Calculated properties

Formula  Symmetry  Functional  Specific heat (300 K) [kJ/(kg K)]
LaPO4  P21/c  r²SCAN  0.439